Computed values

Sr2SnGeSe4 [P2/m] / r2SCAN+rVV10 shifted to the HSE06 gap / refractive index along c* at a wavelength of 589 nm 3.27 / index of refraction for b-polarized light (589 nm) 3.50 / real part of the refractive index for E ∥ a at 589 nm 3.50
Sr3CuNb2O9 [C2/m] / r2SCAN shifted to the HSE06 gap / 589 nm refractive index along an indicatrix axis inclined at 36° to a 1.99 / n(589 nm) at 40° from c 2.04 / refractive index n at 9° from [010] (λ = 589 nm) 2.06
Na2Si3O7 [P21/c] / r2SCAN shifted to the HSE06 gap / 589 nm refractive index along an indicatrix axis inclined at 42° to a 1.50 / index of refraction for b-polarized light (589 nm) 1.51 / n(589 nm) at 11° from c 1.52
Rb3TiSe3 [C2/m] / r2SCAN+rVV10 shifted to the HSE06 gap / n(589 nm) at 31° from c 2.13 / index of refraction for b-polarized light (589 nm) 2.17 / 589 nm refractive index along an indicatrix axis inclined at 47° to a 2.35
KPb2AcCl8 [Pmmm] / r2SCAN shifted to the HSE06 gap+SOC / real part of the refractive index for E ∥ a at 589 nm 1.98 / index of refraction for b-polarized light (589 nm) 1.99 / refractive index along the c axis at 589 nm 1.99
CeThN2Te [I4mm] / r2SCAN shifted to the HSE06 gap / refractive index at 589 nm (E ⊥ c) 3.80 / refractive index along the c axis at 589 nm 3.71
FrAgO [I4/mmm] / r2SCAN+rVV10 shifted to the HSE06 gap / refractive index at 589 nm (E ⊥ c) 2.15 / refractive index along the c axis at 589 nm 1.98
Mg2FeF6 [P42/mnm] / r2SCAN+U shifted to the HSE06 gap / refractive index at 589 nm (E ⊥ c) 1.44 / refractive index along the c axis at 589 nm 1.45
Ca3Cd2O5 [C2/m] / r2SCAN shifted to the HSE06 gap / RI at 589 nm (almost normal to the bc plane) 2.03 / n(589 nm) at 10° from c 2.04 / index of refraction for b-polarized light (589 nm) 2.04
Cs3UBr2Cl6 [C2/m] / r2SCAN+U shifted to the HSE06 gap / n(589 nm) at 28° from c 1.91 / index of refraction for b-polarized light (589 nm) 1.94 / 589 nm refractive index along an indicatrix axis inclined at 27° to a 2.21
NaOCN [R3m] / r2SCAN shifted to the HSE06 gap / refractive index at 589 nm (E ⊥ c) 1.40 / refractive index along the c axis at 589 nm 1.85; vs measured: refractive index = 1.389 (F5_1 type, at 589 nm, in the basal plane), refractive index = 1.627 (F5_1 type, at 589 nm, along c)
PbMnPa2O8 [Cmmm] / r2SCAN shifted to the HSE06 gap / real part of the refractive index for E ∥ a at 589 nm 2.43 / index of refraction for b-polarized light (589 nm) 2.02 / refractive index along the c axis at 589 nm 2.90